First-principles data

Na2Ca5I12 (P-1, triclinic) by r²SCAN -> net spin moment 0.00 μ_B/atom
Ge3As4 (I-42m) by optB86b-vdW -> net spin moment 0.00 μ_B/atom
Ca2FeGaO5 (Ima2, orthorhombic) by r²SCAN+rVV10 -> net spin moment 0.00 μ_B/atom
MnCoIrGe (R-3m, rhombohedral) by r²SCAN -> net spin moment 1.25 μ_B/atom
CsBH4S4 (I-4, tetragonal) by r²SCAN -> net spin moment 0.00 μ_B/atom
I (Ccce, orthorhombic) by r²SCAN+D3 -> net spin moment 0.00 μ_B/atom
LiAs2PO7 (P21, monoclinic) by r²SCAN -> net spin moment 0.00 μ_B/atom
BeTh2O4Se (Pbcm, orthorhombic) by HSE06 -> net spin moment 0.00 μ_B/atom
BaHfCl6 (P42/m) by r²SCAN+rVV10 -> net spin moment 0.00 μ_B/atom
Ce3PuO8 (Cmmm) by r²SCAN -> net spin moment 0.33 μ_B/atom
HgV2I4 (Fd-3m, cubic) by r²SCAN+U+rVV10 -> net spin moment 0.86 μ_B/atom
CdAl2HfS6 (P-3m1, trigonal) by r²SCAN+rVV10 -> net spin moment 0.00 μ_B/atom
CsLiCl2 (P4/nmm, tetragonal) by r²SCAN+rVV10 -> net spin moment 0.00 μ_B/atom
AgInSe (P4/nmm) by r²SCAN+rVV10 -> net spin moment 0.00 μ_B/atom
Nb4SiTe4 (Ibam) by r²SCAN+rVV10 -> net spin moment 0.00 μ_B/atom
beta-Mg3As2 (P-3m1, trigonal) by r²SCAN -> net spin moment 0.00 μ_B/atom
CsYHgO3 (Cmcm) by r²SCAN+rVV10 -> net spin moment 0.00 μ_B/atom
NaLi2AlH6 (P-3, trigonal) by PBEsol -> net spin moment 0.00 μ_B/atom
CoSbAs (P21/c, monoclinic) by PBE -> net spin moment 0.00 μ_B/atom
Cs2Cu3Se3 (Cm) by r²SCAN+rVV10 -> net spin moment 0.00 μ_B/atom
cubic MnZrF6 by r²SCAN+U -> net spin moment 0.00 μ_B/atom
Li4Ga3H12(BH4) (P1) by r²SCAN -> net spin moment 0.00 μ_B/atom
RhZn2 (Pnma, orthorhombic) by r²SCAN -> net spin moment 0.00 μ_B/atom
K2PtBr4 (P4/mmm, tetragonal) by HSE06+D3 -> net spin moment 0.00 μ_B/atom